DFT results

Within r2SCAN meta-GGA, MoMn2P12 in C2/c (at 600 K) is found to have an upper cut-off frequency enclosing 50% of the integrated spectral thermal conductivity κ(ω) of 116 cm-1 and an upper cut-off frequency enclosing 90% of the integrated spectral thermal conductivity κ(ω) of 211 cm-1.
Within r2SCAN meta-GGA, fluorite CeO2 (at 300 K) is found to have an upper cut-off frequency enclosing 50% of the integrated spectral thermal conductivity κ(ω) of 128 cm-1 and an upper cut-off frequency enclosing 90% of the integrated spectral thermal conductivity κ(ω) of 331 cm-1.